We ran r2SCAN on cubic Pa-Pt compound PaPt3 (space group Pm-3m, No. 221) and found that its magnetic moment is 1.0 μB per formula unit.
When rhombohedral indium telluride (In3Te4) (space group R-3m, No. 166) is calculated with r2SCAN+rVV10, the magnetic moment is 0.00 μB per formula unit.
When rock-salt SnSe (space group Fm-3m) is calculated with optB86b-vdW, the magnetic moment is 0.00 μB per formula unit.
When rhombohedral zinc thallium iron oxide (Zn3TlFeO6) (space group R3m, No. 160) is calculated with r2SCAN (remark: another spin order may be lower), the magnetic moment is 4.97 μB per formula unit.
We ran r2SCAN+D3(BJ) on monoclinic lead manganese bromide (PbMnBr4) (space group P2/m, No. 10) (remark: another spin order may be lower) and found that its magnetic moment is 5.00 μB per formula unit.
We ran PBEsol on orthorhombic SrZrO3 (space group Pnma, No. 62) and found that its magnetic moment is 0.00 μB per formula unit.
When tetragonal Lu-V-Cd compound LuVCd (space group I4mm, No. 107) is calculated with PBEsol (remark: not the ground state), the magnetic moment is 3.36 μB per formula unit.
We ran r2SCAN+rVV10 on Cs4OCl2 (space group I4/mmm) and found that its magnetic moment is 0.00 μB per formula unit.
We ran r2SCAN+rVV10 on cubic rubidium silver terbium chloride (Rb2AgTbCl6) (space group Fm-3m, No. 225) (remark: 4f moments left out) and found that its magnetic moment is 0.00 μB per formula unit.
We ran HSE06 on tetragonal Ir-Co-Ni compound IrCo5Ni (space group I4mm, No. 107) (remark: another spin order may be lower) and found that its magnetic moment is 11.25 μB per formula unit.
When orthorhombic Gd(OH)3·H2O (space group Pmn21, No. 31) is calculated with r2SCAN+rVV10 (remark: the magnetic order is undecided), the magnetic moment is 0.00 μB per formula unit.
We ran r2SCAN on hexagonal Ti2CP (space group P63/mmc, No. 194) and found that its magnetic moment is 0.00 μB per formula unit.
We ran r2SCAN on hexagonal yttrium manganese germanide (YMnGe3) (space group P63/mmc, No. 194) and found that its magnetic moment is 3.01 μB per formula unit.
When alpha-quartz GeO2 (space group P3121) is calculated with HSE06, the magnetic moment is 0.00 μB per formula unit.
When hexagonal Rb-Ba-Bi compound RbBaBi (space group P63/mmc, No. 194) is calculated with r2SCAN+rVV10, the magnetic moment is 0.00 μB per formula unit.
We ran WC on MgMn2SeTe2 (space group Immm) (remark: not the ground state) and found that its magnetic moment is 9.65 μB per formula unit.
When hexagonal gold scandium oxide (AuScO2) (space group P63/mmc, No. 194) is calculated with HSEsol, the magnetic moment is 0.00 μB per formula unit.
We ran PBEsol on Li2CoRhO4 (space group P2/m) and found that its magnetic moment is 0.00 μB per formula unit.
When hexagonal Mg-Al-Sn compound Mg14AlSn (space group P-6m2, No. 187) is calculated with r2SCAN, the magnetic moment is 0.00 μB per formula unit.
When cubic sodium lithium zinc fluoride (NaLi4Zn3F12) (space group Im-3, No. 204) is calculated with r2SCAN, the magnetic moment is 1.0 μB per formula unit.
When rhombohedral terbium scandium chloride (TbScCl6) (space group R-3, No. 148) is calculated with r2SCAN+rVV10 (remark: 4f moments left out), the magnetic moment is 0.00 μB per formula unit.
We ran PBEsol on Mn3Ge (space group Pm-3n) (remark: other calculations of this phase find no net moment) and found that its magnetic moment is 2.18 μB per formula unit.
We ran HSEsol on orthorhombic Cs-Hg-Sn compound Cs2HgSn (space group Cmcm, No. 63) and found that its magnetic moment is 0.00 μB per formula unit.
We ran r2SCAN+rVV10 on trigonal Si3BP5 (space group P-3m1, No. 164) and found that its magnetic moment is 0.00 μB per formula unit.
We ran optB86b-vdW on ilmenite-type NaNbO3 (space group R-3) and found that its magnetic moment is 0.00 μB per formula unit.
When trigonal cesium sodium rhenium oxide (CsNaRe2O8) (space group P-3m1, No. 164) is calculated with r2SCAN, the magnetic moment is 0.00 μB per formula unit.
We ran r2SCAN on tetragonal Pd-In-Sn compound Pd2In3Sn (space group P-4m2, No. 115) and found that its magnetic moment is 0.00 μB per formula unit.
We ran r2SCAN+rVV10 on orthorhombic Sr-In-Sn compound Sr3In8Sn3 (space group Immm, No. 71) and found that its magnetic moment is 0.00 μB per formula unit.
We ran SCAN+rVV10 on monoclinic gadolinium yttrium scandium oxide (Gd3YSc4O12) (space group Pm, No. 6) (remark: another spin order may be lower) and found that its magnetic moment is 21.0 μB per formula unit.
We ran r2SCAN+rVV10 on monoclinic cesium thallium tin sulfide (CsTl3Sn4S6) (space group P21, No. 4) and found that its magnetic moment is 0.00 μB per formula unit.
We ran r2SCAN+rVV10 on orthorhombic platinum tin sulfide (PtSnS) (space group Pca21, No. 29) and found that its magnetic moment is 0.00 μB per formula unit.
We ran r2SCAN+rVV10 on trigonal ZrTeS (space group P-3m1, No. 164) and found that its magnetic moment is 0.00 μB per formula unit.